We ran HSE06 + SOC on p-type transport in monoclinic LaTa3O9 (lanthanum tantalum oxide) (space group P21/m) and found that its 300 K Seebeck coefficient when doped to 1e+18 carriers per cubic centimeter is 746 μV K⁻¹, its 300 K Seebeck coefficient when doped to 1e+19 carriers per cubic centimeter is 548 μV K⁻¹, its 300 K Seebeck coefficient when doped to 1e+20 carriers per cubic centimeter is 350 μV K⁻¹ and its 300 K Seebeck coefficient when doped to 1e+21 carriers per cubic centimeter is 154 μV K⁻¹.
We ran HSE06 + SOC on p-type transport in orthorhombic AlAgTeSe (space group I212121) and found that its 300 K Seebeck coefficient when doped to 1e+18 carriers per cubic centimeter is 461 μV K⁻¹, its 300 K Seebeck coefficient when doped to 1e+19 carriers per cubic centimeter is 278 μV K⁻¹, its 300 K Seebeck coefficient when doped to 1e+20 carriers per cubic centimeter is 148 μV K⁻¹ and its 300 K Seebeck coefficient when doped to 1e+21 carriers per cubic centimeter is 78 μV K⁻¹.
When n-type carriers in monoclinic CuTaO3 (copper tantalum oxide) (space group C2/m) is calculated with HSE06 + SOC, the 300 K Seebeck coefficient when doped to 1e+18 carriers per cubic centimeter is -746 μV K⁻¹, the 300 K Seebeck coefficient when doped to 1e+19 carriers per cubic centimeter is -548 μV K⁻¹, the 300 K Seebeck coefficient when doped to 1e+20 carriers per cubic centimeter is -349 μV K⁻¹ and the 300 K Seebeck coefficient when doped to 1e+21 carriers per cubic centimeter is -148 μV K⁻¹.
When n-type carriers in monoclinic GeIr2Se5 (space group P2/m) is calculated with HSE06 + SOC, the 300 K Seebeck coefficient when doped to 1e+18 carriers per cubic centimeter is -538 μV K⁻¹, the 300 K Seebeck coefficient when doped to 1e+19 carriers per cubic centimeter is -340 μV K⁻¹ and the 300 K Seebeck coefficient when doped to 1e+20 carriers per cubic centimeter is -149 μV K⁻¹.
When electrons in Hf3ZrS8 (space group R-3m) is calculated with HSE06 + SOC, the 300 K Seebeck coefficient when doped to 1e+18 carriers per cubic centimeter is -527 μV K⁻¹, the 300 K Seebeck coefficient when doped to 1e+19 carriers per cubic centimeter is -332 μV K⁻¹, the 300 K Seebeck coefficient when doped to 1e+20 carriers per cubic centimeter is -158 μV K⁻¹ and the 300 K Seebeck coefficient when doped to 1e+21 carriers per cubic centimeter is -46 μV K⁻¹.
We ran r²SCAN + SOC on p-type transport in rhombohedral LaScB2O6 (space group R-3) and found that its 300 K Seebeck coefficient when doped to 1e+18 carriers per cubic centimeter is 724 μV K⁻¹, its 300 K Seebeck coefficient when doped to 1e+19 carriers per cubic centimeter is 526 μV K⁻¹, its 300 K Seebeck coefficient when doped to 1e+20 carriers per cubic centimeter is 331 μV K⁻¹ and its 300 K Seebeck coefficient when doped to 1e+21 carriers per cubic centimeter is 158 μV K⁻¹.
When holes in ZnSnAsP (space group R3m) is calculated with r²SCAN + SOC (remark: The undoped crystal's own electrons and holes change the coefficient by 10 μV/K or more up to 10¹⁹ per cm³ at 600 K and up to 10¹⁹ at 900 K, and the second set's often at heavier doping and lower temperature too. Those values, of which some even have their sign reversed, hang on the gap, and on giving electrons and holes the same relaxation time. r2SCAN usually makes a gap too narrow. HSE06 gives these bands a gap of 0.57 eV), the 300 K Seebeck coefficient when doped to 1e+18 carriers per cubic centimeter is 445 μV K⁻¹, the 300 K Seebeck coefficient when doped to 1e+19 carriers per cubic centimeter is 268 μV K⁻¹, the 300 K Seebeck coefficient when doped to 1e+20 carriers per cubic centimeter is 116 μV K⁻¹ and the 300 K Seebeck coefficient when doped to 1e+21 carriers per cubic centimeter is 29 μV K⁻¹.
We ran HSE06 + SOC on electrons in GaSnF5 (space group C2/c) and found that its 300 K Seebeck coefficient when doped to 1e+18 carriers per cubic centimeter is -512 μV K⁻¹, its 300 K Seebeck coefficient when doped to 1e+19 carriers per cubic centimeter is -316 μV K⁻¹, its 300 K Seebeck coefficient when doped to 1e+20 carriers per cubic centimeter is -138 μV K⁻¹ and its 300 K Seebeck coefficient when doped to 1e+21 carriers per cubic centimeter is -52 μV K⁻¹.